Calculated properties

Ba3Zr3In2C2 (space group P-4m2); MACE-MPA-0 (machine-learned potential); cell volume (Z = 1): 267.6 Å³
Cs2CdGeSO3 (space group P1, No. 1); HSE06; unit-cell volume: 183.0 Å³; number of atoms in the cell: 8
CsReO4 (space group I4_1/a, No. 88); r²SCANh; cell volume (Z = 4): 513.8 Å³
AlTaO2Se2 (space group Cmmm, No. 65); PET-OMat-S (machine-learned potential); volume of the unit cell: 192.6 Å³; number of atoms in the cell: 12